Simulation summary

Dy(IO3)3 (space group P2_1/c), Cl-for-O substitution, site 4e at 0.37 0.66 0.05
functional: r2SCAN with HSE06 band edges
unpaired electrons (charge +1): 0.00
unpaired electrons (charge 0): 1
unpaired electrons (charge -1): 0.00

TaNb3Mo (space group Cm)
functional: r2SCAN
field gradient Vzz (Ta): 4.44 ×10²¹ V/m²
field gradient's asymmetry (Ta): 0.89
quadrupole coupling size (Ta): 340 MHz
highest NQR line (Ta): 66.7 MHz
field gradient Vzz (Mo): -1.05 ×10²¹ V/m²
field gradient's asymmetry (Mo): 0.15